Computed values

Ca2 Ga3 Mg1 Pt2 (Cm, monoclinic) by r2SCAN → ρλ figure of merit along the worst transport axis 30.1 ×10⁻¹⁶ Ω m²
Mg1 Sc2 Zn5 (Amm2, orthorhombic) by r2SCAN → ρλ figure of merit along the worst transport axis 17.1 ×10⁻¹⁶ Ω m²